[r2SCAN meta-GGA] Mg4Co7As6 [Im-3m]: lightness in the CIE L*a*b* color space = 77, redness (a*) = 1, CIE 1976 b* coordinate = 2, metric chroma C*ab = 2
[r2SCAN meta-GGA] NiPt2Au [P4/mmm]: lightness in the CIE L*a*b* color space = 86, redness (a*) = -1, CIE 1976 b* coordinate = 5, metric chroma C*ab = 6
[r2SCAN meta-GGA] Cu6ScO8Cl [Fm-3m]: lightness in the CIE L*a*b* color space = 59, redness (a*) = 0.00, CIE 1976 b* coordinate = 2, metric chroma C*ab = 2
[r2SCAN meta-GGA] Hf2TiAl [Pmma]: lightness in the CIE L*a*b* color space = 80, redness (a*) = 0.00, CIE 1976 b* coordinate = 4, metric chroma C*ab = 5
[r2SCAN meta-GGA] CoIrGaAl [F-43m]: lightness in the CIE L*a*b* color space = 77, redness (a*) = 2, CIE 1976 b* coordinate = 6, metric chroma C*ab = 6
[r2SCAN meta-GGA] La2IrCu2 [C2/m]: lightness in the CIE L*a*b* color space = 76, redness (a*) = 1, CIE 1976 b* coordinate = 1, metric chroma C*ab = 2
[r2SCAN+rVV10] AgTe2S [Cm]: lightness in the CIE L*a*b* color space = 81, redness (a*) = -2, CIE 1976 b* coordinate = -2, metric chroma C*ab = 3
[r2SCAN meta-GGA] LaYPdZn [Amm2]: lightness in the CIE L*a*b* color space = 76, redness (a*) = 5, CIE 1976 b* coordinate = 4, metric chroma C*ab = 7
[r2SCAN meta-GGA] Y2Ag3 [Fdd2]: lightness in the CIE L*a*b* color space = 86, redness (a*) = -2, CIE 1976 b* coordinate = 9, metric chroma C*ab = 9
[r2SCAN meta-GGA] VMo4Si3 [I4/mcm]: lightness in the CIE L*a*b* color space = 78, redness (a*) = 2, CIE 1976 b* coordinate = 0.00, metric chroma C*ab = 2
[r2SCAN meta-GGA] beta-Ni3Sb [Fm-3m]: lightness in the CIE L*a*b* color space = 68, redness (a*) = 7, CIE 1976 b* coordinate = 0.00, metric chroma C*ab = 7
[r2SCAN meta-GGA] Ta2NiB3 [Fmmm]: lightness in the CIE L*a*b* color space = 74, redness (a*) = 0.00, CIE 1976 b* coordinate = 2, metric chroma C*ab = 2